## Co1 Pt8(301) surface (#139)
r²SCAN results
remark: on (301), next to Pt
r²SCAN barrier height ΔE‡ for dissociating adsorbed H2S: 0.12 eV
dissociative chemisorption energy of H2S with fragments on neighbouring sites at the r²SCAN level: -1.56 eV
r2SCAN TS energy for H2S dissociation relative to the gas-phase molecule and clean surface: -0.784 eV